Simulation summary

Pb2SnSe2Te (space group I4/mmm) by DFT-LDA (remark: without LO-TO splitting) → top optical phonon 112 cm⁻¹